Computed values

compound & symmetry & system & functional & remark & surface ionization energy [eV] \\
\hline
Ba3CaBi2O9 & P-3m1 & (0001) surface, ending in half a plane of Ca over Ba, from the bulk band edges & HSE06 hybrid DFT & - & 4.35 \\
CuO$_{8}$P$_{2}$Sr$_{2}$ & C2/m & (001) face, 12.6 Å film & HSE06 hybrid DFT & not the ground state & 7.11 \\